First-principles data

Formula  Space group  Case  Functional  Valence band maximum below the vacuum level [eV]
tetragonal Ir4Ge5(104) surface  P-4c2  top layer Ge, then 2 Ge, from the bulk band edges  r²SCAN  4.6
ZrBrCl  -  neutral Br-on-Cl antisite in a sheet, 36-atom cell  SG4  4.2
orthorhombic HgSb2(100) surface  Pna2_1  -  r²SCAN  4.5
CuPt-ordered InGaP2(01-18) surface  -  top layer InGaP, then P, from the bulk band edges  r²SCAN  5.2
monoclinic KYW2O8 (potassium yttrium tungstate)  C2/c  (001) surface plane, top layer O, then O and O, from the bulk band edges  r²SCAN  7.8
orthorhombic CuMnVO4(010) surface  Cmcm  top layer a half layer of O, then Cu, V, 2 O, 2 Mn, 2 O, V, Cu and 4 O, from the bulk band edges  HSE  6.5
orthorhombic Sr3Cu2O5(010) surface  Immm  5.9 Å film  r²SCAN  3.5
orthorhombic AuSi2P3(110) surface  Cmc2_1  -  r²SCAN  5.5
α-magnesium pyrovanadate(10-1) surface  -  top layer O, then O, O and MgV, from the bulk band edges  HSE  9.0
monoclinic CaZn3F8(010) surface  Cm  top layer CaZn3F8, then CaZn3F8, from the bulk band edges  HSE  8.8
BaGe2O5  Cmce  (133) surface, ending in 2 O (out of Ba2O10) over Ba2O8 (out of Ba2O10) and 4 Ge, from the bulk band edges  HSE  7.8
orthorhombic Gd3HfO5N(110) surface  Cmc2_1  -  r²SCAN  4.2